DFT results

Crystal & Space group & Method & Result \\
\hline
YIn2GaO6 & R3 & MACE-MPA-0 (machine-learned potential) & cell volume (hexagonal axes, 30 atoms) 382.3 Å³ \\
PrNdTe2 (praseodymium neodymium telluride) & #164 & r2SCAN+rVV10 & cell volume (4 atoms) 130.7 Å³ \\
Sr2Ca3Au2 & C2/m & DFT (r2SCAN) & cell volume (Z = 2) 485.8 Å³ \\
Hf-Zr-Sn compound Hf3ZrSn2 & #115 & DFT (PBEsol) & cell volume 130.9 Å³; number of formula units Z 1; volume per atom 21.82 Å³ \\